DFT results

Crystal & Space group & Method & Result \\
\hline
monoclinic Gd(IO3)3 & P21/c, No. 14 & r²SCAN shifted to the HSE06 gap & n(0) 1.97; electronic contribution to the dielectric constant 3.89; refractive index at 589 nm 2.02; zero-frequency electronic birefringence Δn(0) 0.096; birefringence value (Δn) at λ = 589 nm 0.104; Abbe coefficient 29 \\
tetragonal bismuth aluminum telluride BiAl2Te4 & P4/nnc, No. 126 & r²SCAN shifted to the HSE06 gap + spin-orbit coupling & n(0) 3.20; electronic contribution to the dielectric constant 10.3; refractive index at 589 nm 3.30; zero-frequency electronic birefringence Δn(0) 0.352; birefringence value (Δn) at λ = 589 nm 0.151; direct absorption onset at α = 1 μm⁻¹ 1.54 eV \\
rhombohedral Sr2CuO2Br & R-3m, No. 166 & r²SCAN shifted to the HSE06 gap & n(0) 1.84; electronic contribution to the dielectric constant 3.37; refractive index at 589 nm 1.88; zero-frequency electronic birefringence Δn(0) 0.053; birefringence value (Δn) at λ = 589 nm 0.068; Abbe coefficient 24 \\
tetragonal strontium hafnium oxide SrHfO3 & P4/mbm, No. 127 & r²SCAN shifted to the HSE06 gap & n(0) 1.95; electronic contribution to the dielectric constant 3.82; refractive index at 589 nm 1.99; zero-frequency electronic birefringence Δn(0) 0.010; birefringence value (Δn) at λ = 589 nm 0.010; Abbe coefficient 44 \\
C18H16CdN14O2 & P-1 & r²SCAN+rVV10 shifted to the HSE06 gap & n(0) 1.85; electronic contribution to the dielectric constant 3.42; refractive index at 589 nm 1.91; zero-frequency electronic birefringence Δn(0) 0.544; birefringence value (Δn) at λ = 589 nm 0.641; Abbe coefficient 17 \\
Li4SrN2 & I41/amd & r²SCAN shifted to the HSE06 gap & n(0) 2.29; electronic contribution to the dielectric constant 5.23; refractive index at 589 nm 2.68; zero-frequency electronic birefringence Δn(0) 0.077; birefringence value (Δn) at λ = 589 nm 0.310; direct absorption onset at α = 1 μm⁻¹ 2.10 eV \\
C7H5I2O2Re & C2/m & r²SCAN+rVV10 shifted to the HSE06 gap & n(0) 2.02; electronic contribution to the dielectric constant 4.09; refractive index at 589 nm 2.11; zero-frequency electronic birefringence Δn(0) 0.142; birefringence value (Δn) at λ = 589 nm 0.198; Abbe coefficient 14 \\
monoclinic barium cadmium phosphide BaCdP & C2/m, No. 12 & r²SCAN+rVV10 shifted to the HSE06 gap & n(0) 3.19; electronic contribution to the dielectric constant 10.2; refractive index at 589 nm 4.12; zero-frequency electronic birefringence Δn(0) 0.214; birefringence value (Δn) at λ = 589 nm 0.716; direct absorption onset at α = 1 μm⁻¹ 1.16 eV \\
orthorhombic radium strontium tantalum oxide RaSrTa2O7 & Immm, No. 71 & r²SCAN shifted to the HSE06 gap & n(0) 2.02; electronic contribution to the dielectric constant 4.07; refractive index at 589 nm 2.06; zero-frequency electronic birefringence Δn(0) 0.030; birefringence value (Δn) at λ = 589 nm 0.029; Abbe coefficient 32 \\
monoclinic potassium sodium thallium bromide K2NaTlBr4 & P2/m, No. 10 & r²SCAN+rVV10 shifted to the HSE06 gap & n(0) 1.78; electronic contribution to the dielectric constant 3.18; refractive index at 589 nm 1.83; zero-frequency electronic birefringence Δn(0) 0.021; birefringence value (Δn) at λ = 589 nm 0.024; Abbe coefficient 25 \\
monoclinic BaEu(CN2)Br2 & Cm, No. 8 & r²SCAN shifted to the HSE06 gap & n(0) 1.82; electronic contribution to the dielectric constant 3.31; refractive index at 589 nm 1.86; zero-frequency electronic birefringence Δn(0) 0.199; birefringence value (Δn) at λ = 589 nm 0.212; Abbe coefficient 23 \\
CaTiSeO6 & P-31c & r²SCAN shifted to the HSE06 gap & n(0) 1.97; electronic contribution to the dielectric constant 3.89; refractive index at 589 nm 2.02; zero-frequency electronic birefringence Δn(0) 0.153; birefringence value (Δn) at λ = 589 nm 0.173; Abbe coefficient 28 \\
NaAl(SeO4)2 & C2/m & r²SCAN shifted to the HSE06 gap & n(0) 1.69; electronic contribution to the dielectric constant 2.84; refractive index at 589 nm 1.70; zero-frequency electronic birefringence Δn(0) 0.045; birefringence value (Δn) at λ = 589 nm 0.047; Abbe coefficient 55 \\
orthorhombic NH4CuPO4·H2O & Pmn21, No. 31 & r²SCAN+rVV10 shifted to the HSE06 gap & n(0) 1.64; electronic contribution to the dielectric constant 2.68; refractive index at 589 nm 1.67; zero-frequency electronic birefringence Δn(0) 0.064; birefringence value (Δn) at λ = 589 nm 0.106; Abbe coefficient 19 \\
Ba2SrBi2 & Ibam & r²SCAN shifted to the HSE06 gap + spin-orbit coupling & n(0) 3.06; electronic contribution to the dielectric constant 9.34; refractive index at 589 nm 3.34; zero-frequency electronic birefringence Δn(0) 0.150; birefringence value (Δn) at λ = 589 nm 0.517; direct absorption onset at α = 1 μm⁻¹ 0.83 eV \\
tetragonal BaCeO2Cl & P4mm, No. 99 & r²SCAN+U shifted to the HSE06 gap & n(0) 1.77; electronic contribution to the dielectric constant 3.14; refractive index at 589 nm 1.81; zero-frequency electronic birefringence Δn(0) 0.056; birefringence value (Δn) at λ = 589 nm 0.067; direct absorption onset at α = 1 μm⁻¹ 2.99 eV \\